Calculated properties

Cd2Zn4S3Te2Se (space group Cm); r2SCAN; unit-cell volume (Z = 2) 596.6 Å³; volume per atom 24.86 Å³
ordered Cs3TeSe0.5S0.5 (space group P3); TM; unit cell volume 459.1 Å³; number of atoms in the cell 10; volume per atom 45.91 Å³
MgBi3 (space group Imm2); r2SCAN+rVV10; cell volume V (8 atoms) 240.2 Å³
BaPt3Cu2 (space group P6/mmm); PBEsol; unit-cell volume 105.5 Å³; number of atoms in the cell 6
La2Au6Tl (space group P-3m1); r2SCAN; unit cell volume 207.5 Å³; number of formula units Z 1; volume per atom 23.06 Å³
Sr3VO5 (space group P4212); r2SCAN; unit-cell volume (36 atoms) 555.5 Å³
Cu2CaSnSe3S (space group Cm); HSE03; unit cell volume (16 atoms) 403.6 Å³; volume per atom 25.23 Å³
Pb3ZnSTe2Se (space group Pm); WC; volume of the unit cell (Z = 1) 234.6 Å³